Simulation summary

Calculations on Ca2Au3Ga2 in No. 63 with DFT (PBEsol) yield a unit-cell volume (Z = 4) of 587.4 Å³. Calculations on MoSnPt2Se8 in P2/m with r2SCAN+rVV10 yield a cell volume V (12 atoms) of 271.1 Å³. With r2SCAN meta-GGA, we obtain for BaZnGa6 in No. 123 a volume of the unit cell of 164.6 Å³ and a number of formula units Z of 1. Calculations on P-AuBr with r2SCAN+D4 yield a cell volume V (8 atoms) of 223.2 Å³ and a volume per atom of 27.90 Å³. Calculations on AlNb4VN6 in No. 156 with MACE-MPA-0 (machine-learned potential) yield a volume of the unit cell (12 atoms) of 122.2 Å³. Calculations on CuVS2 in No. 164 with DFT (PBE) (remark: not the ground state) yield a cell volume of 61.32 Å³ and a number of atoms in the cell of 4. Calculations on MgIn5O8 in No. 216 with r2SCAN meta-GGA yield a cell volume V (56 atoms) of 757.1 Å³. With revPBE+D3(BJ), we obtain for In2CTe in No. 8 a unit-cell volume of 196.4 Å³, a number of atoms in the cell of 8 and a volume per atom of 24.55 Å³. Calculations on LaNi2Ge2 in No. 139 with r2SCAN+rVV10 yield a unit cell volume of 171.2 Å³ and a number of formula units Z of 2. Calculations on ZrNbO4 in No. 59 with r2SCAN meta-GGA yield a cell volume (Z = 2) of 131.2 Å³. Calculations on Ag3Co2F10 in No. 2 with r2SCAN meta-GGA yield a cell volume of 202.7 Å³ and a number of atoms in the cell of 15. With DFT (PBEsol), we obtain for Ba2ScNbO6 in No. 25 a unit-cell volume of 138.6 Å³ and a number of atoms in the cell of 10. With r2SCAN meta-GGA, we obtain for TaCo in No. 221 (remark: not the ground state) a unit-cell volume (2 atoms) of 28.96 Å³ and a volume per atom of 14.48 Å³. With r2SCAN meta-GGA, we obtain for ScCu4Zn in No. 216 a cell volume V (24 atoms) of 324.0 Å³ and a volume per atom of 13.50 Å³. Calculations on rocksalt SnS with DFT-LDA yield a unit cell volume (Z = 4) of 183.5 Å³. Calculations on ordered CsNaS0.5Te0.5 in No. 99 with PBEsol+D3(BJ) yield a conventional cell volume (6 atoms) of 190.3 Å³ and a volume per atom of 31.72 Å³.